DFT-r2SCAN run on TiNb4C4 (I4/m, #87) finished: heat of formation = -0.73 eV atom⁻¹
DFT-r2SCAN run on CoMn2RuN4 (P1) finished: volume = 10.6 Å^3/atom
phonons alone in r2SCAN, at 300 K run on La3B2N4 (Immm) finished: mean free path of conduction electrons at 300 K with the r2SCAN meta-GGA = 14.7 nm
DFT-HSE06 run on Na4RuO4 (I4/m, #87) finished: calculated minimum direct band gap = 2.08 eV
DFT-r2SCAN run on Na2Pd(NO2)4 (Pna2_1, #33) finished: hole effective mass along the b axis = 8.2 m₀, hole effective mass along [001] = 19 m₀
r2SCAN with HSE06 band edges run on Sr2Hf3O8 (C2/m, #12), Sr-site Li (Li_Sr), at the defect's most favorable μ limit finished: formation energy with the Fermi level at midgap = 0.47 eV
DFT-PBEsol run on Ta4VW (Pmmm, #47), periodic 1/1 multilayer finished: bulk modulus B_0 = 220 GPa
DFT-r2SCAN run on Ca12Cu5In (Immm) finished: number of electrons per f.u. not assigned to any atom = 1.70
MACE-MPA-0 (machine-learned potential) run on RuCo3Ag (R3m, #160) finished: bulk modulus B_0 = 179 GPa
r2SCAN+rVV10 run on Hf3TeCl7 (Cm, #8) finished: volume = 27.2 Å^3/atom
DFT-HSE06 run on Ba4AgI5 (Immm, #71) finished: largest sphere-integrated Ag moment magnitude = 0.15 μB, largest sphere-integrated Ba moment magnitude = 0.12 μB
DFT-r2SCAN run on TlBiCd2O6 (P2_1/c, #14) finished: electric field gradient (EFG) V_zz at cadmium nuclei = -9.61 ×10²¹ V/m², EFG asymmetry parameter η at the Cd site = 0.29
r2SCAN+rVV10 shifted to the HSE06 gap run on Na3NdTb2Se6 (C2/m, #12) (remark: 4f levels left out) finished: direct absorption edge (α = 1 μm⁻¹) = 3.42 eV, calculated absorption onset relative to the band gap = 0.86 eV, direct absorption edge (α = 10 μm⁻¹) = 3.50 eV, α_dir(589 nm) = 0.00 per μm, theoretical maximum power conversion efficiency of a 0.5 μm thick solar cell from direct absorption = 1.3 %
r2SCAN+rVV10 run on Se2S (P2_1, #4) finished: conduction-band effective mass along c = 0.35 m₀, effective mass of electrons along the crystallographic b axis = 0.89 m₀, electron effective mass along the a axis = 1.3 m₀
DFT-r2SCAN run on α-quartz-type GaAsO4 (P3_121, #152) finished: highest LO frequency of the IR-active modes = 963 cm⁻¹
DFT-r2SCAN run on LiSrAsS3 (P2_1/c, #14) finished: modulus of the strontium nuclear quadrupole coupling e²Qq/h = 29.6 MHz, highest ν_NQR(Sr) = 4.74 MHz, electric field gradient (EFG) V_zz at arsenic nuclei = -17.5 ×10²¹ V/m², EFG asymmetry parameter η at the As site = 0.29, modulus of the arsenic nuclear quadrupole coupling e²Qq/h = 132 MHz, highest ν_NQR(As) = 66.7 MHz
DFT-r2SCAN run on AgF2 (Cmce, #64) finished: electron effective mass = 1.90 m₀
DFT-r2SCAN run on YSi3(101) (I4/mmm, #139) finished: r2SCAN E_ads(N2, molecular) = -0.25 eV
DFT-r2SCAN run on Sr2Cu3Zn2 (C2/m, #12) finished: electric field gradient (EFG) V_zz at strontium nuclei = -7.59 ×10²¹ V/m², EFG asymmetry parameter η at the Sr site = 0.74, modulus of the strontium nuclear quadrupole coupling e²Qq/h = 56.0 MHz, highest ν_NQR(Sr) = 8.90 MHz, electric field gradient (EFG) V_zz at zinc nuclei = 6.83 ×10²¹ V/m², EFG asymmetry parameter η at the Zn site = 0.07
r2SCAN with HSE06 band edges run on Li8Nb2O9 (P-1), Cl on O's site, site 2i at 0.42 0.36 0.06 (remark: further charges may be stable) finished: ε(+/0) − E_v = 3.95 eV
r2SCAN+rVV10 run on AlTi4N3(0001) covered by Na(111) finished: W_sep = 1.48 J m-2, minimum distance across the interface d_min = 2.94 angstrom, contact potential difference Φ(Na) − Φ(AlTi4N3) = -2.20 eV
r2SCAN+rVV10 run on BaRhSb (P2_1/c, #14) finished: imaginary part of the interband dielectric function at 3 eV = 9.3, imaginary part of the interband dielectric function at 5 eV = 5.8
DFT-r2SCAN run on NaEuGdH6 (P3, #143) finished: net magnetization = 1.56 μ_B/atom
r2SCAN+U run on SrYCoO4 (I4mm, #107) finished: heat of formation = -2.72 eV atom⁻¹